Formula	Symmetry	Case	Method	Remark	Result
ZnMnSiO$_4$	Cmcm	-	r2SCAN+U	-	magnitude of C$_Q$(Mn) 18.7 MHz; highest Mn NQR frequency 5.37 MHz; principal EFG component V$_{zz}$ at the Si site 1.19 ×10²¹ V/m²; asymmetry parameter η of the Si EFG tensor 0.39
KAsIF$_3$	P-1	-	r2SCAN	-	electron effective mass at 13° from [11−1] 3.3 m_e; CB effective mass m$_e$* at 27° from the a* direction 5.1 m_e; electron effective mass at 3° from [011] 7.1 m_e
NaInSi$_2$O$_6$	C2/c	electrons as charge carriers	r2SCAN + spin-orbit coupling	-	maximum PF/τ at 300 K 2.7 ×10¹⁰ W/(m K² s); maximum PF/τ at 600 K 7.6 ×10¹⁰ W/(m K² s); maximum PF/τ at 900 K 14 ×10¹⁰ W/(m K² s)
ScSbTe3	Pnma	-	r2SCAN+rVV10	-	Sc-projected mean phonon frequency 187 cm-1; Sb-projected mean phonon frequency 96 cm-1; Te-projected mean phonon frequency 98 cm-1
NaSrInCl6	P-31c	-	r2SCAN+rVV10	-	principal EFG component V$_{zz}$ at the Na site 0.126 ×10²¹ V/m²; asymmetry parameter η of the Na EFG tensor 0.00; magnitude of C$_Q$(Na) 0.318 MHz; highest Na NQR frequency 0.159 MHz; principal EFG component V$_{zz}$ at the Sr site 3.36 ×10²¹ V/m²; asymmetry parameter η of the Sr EFG tensor 0.00
Ca-Pt-Ag compound Ca$_5$Pt$_2$Ag$_2$	Cmce	-	r2SCAN	-	imaginary dielectric function ε$_2$ (interband only) at 3 eV 6.1; imaginary dielectric function ε$_2$ (interband only) at 5 eV 3.6
lanthanum iridium carbide (La$_6$Ir$_2$C)	P2$_1$/c	-	r2SCAN	-	D(E$_F$) 0.95 per eV per atom
barium gold germanide (BaAuGe$_3$)	I4mm	-	r2SCAN	-	superconducting gap parameter Δ 0.038 meV; London length λ$_L$ 48 nm; coherence length 3700 nm; electronic specific heat coefficient γ including electron-phonon enhancement 4.0 mJ/(K² mol of formula units); electronic density of states N(E$_F$) for both spin directions 0.24 per eV per atom; plasma frequency 4.9 eV
CuNbN2	R-3m	holes	HSE06 + spin-orbit coupling	-	maximum PF/τ at 300 K 38 ×10¹⁰ W/(m K² s); maximum PF/τ at 600 K 89 ×10¹⁰ W/(m K² s); maximum PF/τ at 900 K 130 ×10¹⁰ W/(m K² s)
ordered Zr$_{0.25}$Ti$_{0.75}$Ru	Pmmm	-	r2SCAN	-	elastic constant C$_{44}$ 149 GPa; elastic constant C$_{55}$ 84.9 GPa; elastic constant C$_{66}$ 85.9 GPa
ZnGeSe$_2$	P3m1	electrons as charge carriers	r2SCAN + spin-orbit coupling	-	S (900 K, doping 1e+18 cm⁻³) -656 uV/K; S (900 K, doping 1e+19 cm⁻³) -461 uV/K; S (900 K, doping 1e+20 cm⁻³) -278 uV/K; S (900 K, doping 1e+21 cm⁻³) -128 uV/K
Ag$_3$SbSe$_4$	I-42m	electrons as charge carriers	r2SCAN + spin-orbit coupling	The undoped crystal's own electrons and holes change the coefficient by 10 μV/K or more up to 10¹⁸ per cm³ at 300 K, up to 10¹⁹ at 600 K and up to 10²⁰ at 900 K, and the second set's often at heavier doping and lower temperature too. Those values hang on the gap, and on giving electrons and holes the same relaxation time. r2SCAN can close a real gap. HSE06 gives these bands a gap of 0.45 eV	highest power factor normalised by the relaxation time at 600 K with a Seebeck coefficient of magnitude no less than 100 microvolts per K 12 ×10¹⁰ W/(m K² s)
CsNaSeF6	#149	(0001) biaxial strain, ε_∥ = +2%, ε_⊥ = 0	PBEsol	-	theoretical smallest direct gap 4.502 eV
orthorhombic Y$_3$Ge$_4$(001) contact to cubic germanium telluride (100)	-	-	r2SCAN+rVV10 with HSE06 band edges	this method failed a lab check: a barrier's change between two metals on one substrate	n-type Schottky barrier 0.26 eV; p-type Schottky barrier 0.02 eV
Ca$_4$AsNTe	Cmcm	arsenic–tellurium anti-site defect pair, charge: 0	r2SCAN+rVV10	-	site-exchange energy for two neighboring atoms -0.42 eV
Sc-Ni-Zn compound Sc$_3$NiZn$_2$	P4/mmm	-	r2SCAN	-	mean imaginary part of the interband dielectric function from 800 to 2500 nm 17